We ran r2SCAN on Sr2Au3Sn [Pmm2] and found that its elastic constant C11 is 53.1 GPa, its elastic constant C12 is 31.3 GPa, its elastic constant C13 is 38.1 GPa, its elastic constant C22 is 122 GPa, its elastic constant C23 is 59.3 GPa and its elastic constant C33 is 115 GPa.

When La2SiO5 [C2/c] is calculated with r²SCAN with spin–orbit coupling, the E_g (r2SCAN+SOC) is 4.50 eV. In experiments on La2SiO5 (P21/c), the optical gap is 4.94 eV (undoped, indirect Tauc plot, diffuse reflectance).

When CuBC4N4 [P-43m] (ε_[001] = -4.5%, uniaxial) is calculated with evGW0+BSE, the binding energy of the first direct exciton is 1.545 eV, the lowest bright exciton energy is 4.316 eV and the RI at 589 nm (incl. excitons) is 1.812.

We ran r2SCAN on MgZnS2 [Cm] and found that its computed minimum direct band gap is 3.25 eV.

We ran vdW-DF-cx on MgZn3Te4 [P-4m2] and found that its hole effective mass m_h* harmonically averaged over directions is 0.255 m0, its shear modulus (VRH average) is 16.49 GPa, its aggregate Young's modulus Y (VRH) is 44.10 GPa, its C11 is 78.32 GPa and its C12 is 22.92 GPa.

When BaS2 [Immm] (biaxially strained by +1.2% in the (010) plane) is calculated with PBEsol, the lowest zone-center optical phonon frequency (negative if imaginary) is 96.42 1/cm.

When the (0001) surface of Cu3Cr8SnS16 [R3m] (ending in Cr over Cu) is calculated with r2SCAN, the vacuum work function is 3.96 eV.

We ran r²SCAN+rVV10 on Cu2ZnSiTe4(001) [I-42m]/Al4CO4(010) [Cmc2_1] and found that its ideal work of separation is 0.491 J m⁻², its shortest nearest-neighbor distance across the interface is 1.96 Å and its interface dipole (ID) is 0.624 eV.